DFT results

RuIr in P-3m1
functional: optB88-vdW
unit-cell volume: 57.07 Å³
number of formula units Z: 2
volume per atom: 14.27 Å³

wurtzite cadmium selenide in #186
functional: PBEsol
unit-cell volume (4 atoms): 113.0 Å³
volume per atom: 28.26 Å³